compound, symmetry, functional, remark, result
ZrPd5, Cmmm, r2SCAN+rVV10, -, unit cell volume (Z = 2) 185.9 Å³
antifluorite dipotassium monosulfide, -, PET-MAD-S 1.6+D3(BJ) (machine-learned potential), -, unit cell volume 392.9 Å³; number of formula units Z 4
YMn2B2, I4/mmm, SCAN+rVV10, doubtful, unit cell volume 126.0 Å³; number of formula units Z 2
WTi2Al, P4_2/mmc, r2SCAN+SOC, -, unit cell volume (8 atoms) 127.5 Å³
K2TiS3, C2/c, PBE, -, unit cell volume 653.8 Å³; number of atoms in the cell 24
Mg2BN2I, C2/c, WC, -, unit cell volume (24 atoms) 394.4 Å³
AsSeBr, P3m1, PET-OMat-S+D3(BJ) (machine-learned potential), -, unit cell volume (3 atoms) 77.36 Å³
HfTe6, Cmcm, r2SCAN+D4, -, unit cell volume 985.0 Å³; number of formula units Z 4; volume per atom 35.18 Å³